Calculated properties

## Ga$_8$PAs$_7$ [Cm, no. 8], Si$_\text{Ga}$ defect (site 2 of 8), 1/16 substitution
WC results
remark: doubtful: it includes the strain energy of another functional's geometry
substitution energy: 1.23 eV

## Os$_2$PuGe$_2$ [I4/mmm, no. 139]
rVV10+SOC results
density of states within about 0.2 eV of the Fermi level: 1.302 states/eV per atom
largest spin moment on one atom: 4.636 μB
largest orbital moment on one atom, in size: 2.249 μB

## PdZrAs [P$\bar{6}$2m, no. 189]
r2SCAN results
electrons per atom (filled shells, As 4p): 3.7
band centre from the Fermi level (filled shells, As 4p): -4.77 eV

## BiRhTe [P213]
r2SCAN results
field gradient Vzz (Bi): 74.3 ×10²¹ V/m²
field gradient's asymmetry (Bi): 0.00
quadrupole coupling size (Bi): 759 MHz
highest NQR line (Bi): 126 MHz
field gradient Vzz (Rh): -3.95 ×10²¹ V/m²
field gradient's asymmetry (Rh): 0.00

## Al$_4$SiO$_8$ [C2/m, no. 12], absolute temperature 300 K
r2SCAN results
cubic forces at classical thermal displacements percent of harmonic: 11
four phonon percent of heat carrying phonons scattering: 3
tunnelling percent of conductivity: 2

## InHg$_2$TlBr$_4$ [P1, no. 1]
r²SCAN+rVV10 results
electron effective mass: 0.66 m_e

## AlGa$_3$P$_4$(001) surface [I$\bar{4}$2m, no. 121], terminated by half a plane of Ga, with 2 P beneath, from the bulk band edges
HSE06 results
surface ionization energy: 5.43 eV

## MnTiSrBaSe$_6$ [P3m1, no. 156]
PBEsol results
remark: doubtful: the cell and its end members may not have kept one structure
energy of mixing from Ba2TiMnSe6 and Sr2TiMnSe6 in the P-3m1 structure: 1.044 meV/atom

## BaAl$_2$P$_4$O$_{14}$ [P$\bar{1}$, no. 2]
r2SCAN results
electrons per atom (filled shells, O 2p): 5.1
band centre from the valence band top (filled shells, O 2p): -2.92 eV

## Pd$_5$MgCaP$_2$ [P4/mmm, no. 123]
r2SCAN results
shear modulus: 58.2 GPa
Young's modulus: 153 GPa
Poisson ratio: 0.31
density: 7.71 g/cm³
hydrostatic bulk modulus: 136 GPa
universal anisotropy index: 0.42

## MoTiLi$_4$O$_6$ [C2, no. 5]
r²SCAN+U shifted to the HSE06 gap results
refractive index at 589 nm (along c): 2.11
refractive index at 589 nm (nearly perpendicular to the bc plane): 2.34
refractive index at 589 nm (nearly perpendicular to the ac plane): 2.40

## AlZnAsS [Pmn2$_1$, no. 31]
G0W0 with spin-orbit coupling results
calculated band gap: 2.95 eV